First-principles data

[DFT (r2SCAN)] tetragonal Hf3Fe2 (P4/mmm): average volume per atom = 16.8 Å³/atom
[PET-MAD-S 1.6 (machine-learned potential)] hexagonal Cu2Si (P-62m): average volume per atom = 12.0 Å³/atom
[r²SCAN with HSE06 band edges] NbN on AlGaN2(10-10) (remark: this method failed its lab check): Schottky barrier Φn = 1.74 eV, Schottky barrier Φp = 2.44 eV
[r²SCAN+rVV10] La-terminated La2SiO5(010) (X1 oxyorthosilicate structure) covered by Ni(001) (remark: this method failed a lab check: a work of adhesion's change between two substrates): separation work = 1.29 J m⁻², work of adhesion Wad (at most 2γ_metal) = 1.29 J m⁻², wetting angle = 124 degrees
[r²SCAN+rVV10] TeO2/ZrNI vdW heterojunction: interlayer adhesion energy = 14.98 meV/Å^2, interlayer distance d = 3.305 Å, interface dipole = -0.001 eV
[r²SCAN+rVV10] MgZnSe2 (Cm): ω_max = 340 1/cm, highest long-wavelength LO phonon frequency ωLO = 340 1/cm, mean phonon frequency = 174 1/cm, Debye temperature from the mean lattice vibrational frequency = 335 K, max. phononic bandgap width = 53 1/cm, ZPE = 32.4 meV atom⁻¹
[r²SCAN+U] monoclinic SrCoSbO5 (C2/c) (remark: elastically unstable): stiffness coefficient c46 = 39.5 GPa
[hybrid DFT (HSE06)] trigonal RbNaHgF6 (P312): calculated band gap = 2.58 eV
[DFT (r2SCAN)] crystalline NbRu in contact with amorphous ZrO2, interfacial oxygen 7 nm⁻² (remark: a learned potential made the glass): vacuum work function of the separated metal slab = 4.880 eV, work of adhesion Wad for rigid separation = 3.014 J m⁻²
[r²SCAN with HSE06 band edges] orthorhombic KAuS5 (Ibam), K monovacancy, defect at 4d (0.5, 0, 0), synthesis conditions under which it forms most readily (remark: further charges may be stable): E_f(q = +1, EF = E_VBM) = 1.71 eV, E_f(q = 0, EF = E_VBM) = 1.29 eV, E_f(q = -1, EF = E_VBM) = 1.92 eV
[DFT (r2SCAN)] tetragonal Mn4Fe2SnSi (P-4m2): μ_Sn = 0.05 μB
[DFT (r2SCAN)] orthorhombic Sr2Pd5Cu5 (Pmmm): per-atom electron population of the occupied Pd(4d) states = 9.6, Pd 4d-band center vs. EF (occupied states) = -2.57 eV, per-atom electron population of the occupied Cu(3d) states = 9.8, Cu 3d-band center vs. EF (occupied states) = -2.48 eV
[HISS] PtAu (P4/nmm): electronic density of states near the Fermi level (within about 0.4 eV) = 0.460 states/eV per atom
[DFT (r2SCAN)] orthorhombic MoCoB (Pnma): net magnetic moment μ = 0.00 μB/atom
[r²SCAN+U shifted to the HSE06 gap] triclinic KV4(P4O13)(PO4)(P2O7) (P-1): photon energy at which the direct absorption coefficient reaches 1 μm⁻¹ = 3.34 eV, calculated absorption threshold measured from the band-gap energy = 0.06 eV, photon energy at which the direct absorption coefficient reaches 10 μm⁻¹ = 5.37 eV, optical absorption coefficient for vertical transitions at a wavelength of 589 nm = 0.00 per μm, ideal PCE at 0.5 μm absorber thickness (direct transitions only) = 1.9 %
[DFT (r2SCAN)] hexagonal Mg3RhIr2In3 (P-62m): per-atom electron population of the occupied In(5p) states = 2.5, In 5p-band center vs. EF (occupied states) = -3.52 eV
[DFT (r2SCAN)] weberite-type Cd2Sb2O7: frequency of the most intense IR-active phonon = 721 1/cm, intensity of the strongest IR band = 1051 km/mol, total intensity of the IR-active modes = 7800 km/mol, wavenumber of the highest-lying longitudinal polar phonon = 838 1/cm
[DFT (r2SCAN)] orthorhombic Ba4Lu6O13 (Iba2): maximum longitudinal piezoelectric stress coefficient = 0.40 C/m², piezoelectric coefficient d33 maximized over crystal orientation = 2.2 pC/N, highest piezoelectric d constant for shear deformation = 3.3 pC/N, absolute value of the hydrostatic piezoelectric charge coefficient = 3.5 pC/N, maximum longitudinal piezoelectric voltage coefficient g33* = 15.8 mV m/N, maximum thickness-mode electromechanical coupling coefficient k_t² = 0.6 %
[DFT (r2SCAN)] La2Ru2In3 (P-1): Ru quadrupolar coupling magnitude = 170 MHz, highest NQR transition frequency for Ru = 50.7 MHz
[DFT (r2SCAN)] orthorhombic LaCo3B (Imma): per-atom electron population of the occupied La(5d) states = 2.3, La 5d-band center vs. EF (occupied states) = -2.54 eV, per-atom electron population of the occupied La(4f) states = 0.2, La 4f-band center vs. EF (occupied states) = -1.80 eV, per-atom electron population of the occupied Co(3d) states = 7.8, Co 3d-band center vs. EF (occupied states) = -2.49 eV
[DFT (r2SCAN)] monoclinic Ni8Zn2In (C2/m): orbital-resolved DOS at EF for Ni 3d (eV⁻¹ per Ni atom) = 0.89, orbital-resolved DOS at EF for Zn 3d (eV⁻¹ per Zn atom) = 0.013, orbital-resolved DOS at EF for In 5s (eV⁻¹ per In atom) = 0.052, orbital-resolved DOS at EF for In 5p (eV⁻¹ per In atom) = 0.24
[r²SCAN+rVV10] Au(111)/1L ZrNCl junction: work of adhesion W_adh for rigid separation = 0.361 J m⁻², monolayer–substrate separation = 3.247 Å, contact work function = 5.328 eV, vacuum level (VL) shift due to the added sheet = -0.493 eV
[DFT (PBEsol)] orthorhombic Sc2Co4BCSi2 (Amm2): longitudinal sound velocity vl (polycrystalline) = 7.855 km s⁻¹, polycrystalline shear wave velocity = 4.549 km s⁻¹, elastic Debye temperature θD = 672.4 K
[hybrid DFT (HSE06)] YF3 (Pnma), Al migration by the interstitial mechanism, orthorhombic, charge +1: ΔEm ([0 1 0] direction) = 0.76 eV
[r²SCAN+rVV10] monoclinic C6H16Cl2N2O3 (P2_1): energy separation between the two highest valence bands = 0.00 eV
[r²SCAN+rVV10] C5H6ClN3O2 (P-1): bulk modulus B = 15 GPa
[DFT (r2SCAN)] KBe2(BO3)F2 (R32): me* = 0.59 m0
[DFT (r2SCAN)] Hf2ZrNi2Pd2P4 (Pm): per-atom electron population of the occupied Hf(5d) states = 3.1, Hf 5d-band center vs. EF (occupied states) = -3.54 eV, per-atom electron population of the occupied Zr(4d) states = 3.2, Zr 4d-band center vs. EF (occupied states) = -3.41 eV, per-atom electron population of the occupied Ni(3d) states = 8.9, Ni 3d-band center vs. EF (occupied states) = -2.66 eV
[DFT (r2SCAN)] hexagonal LiTaO2 (P6_3/mmc): isochoric specific heat capacity (298 K) = 0.341 J g⁻¹ K⁻¹
[r²SCAN+U] triclinic CoMn2V3(PO4)6 (P1): calculated direct band gap = 0.60 eV
[r²SCAN+rVV10 with HSE06 band edges] rock salt PbSe, Tl substituting for Pb, at the chemical potential limit most favorable to the defect: E_f(q = 0, EF = E_VBM) = 0.20 eV, E_f(q = -1, EF = E_VBM) = 0.20 eV
[DFT (r2SCAN)] Zr2TaPd9 (P4/mmm): average volume per atom = 15.8 Å³/atom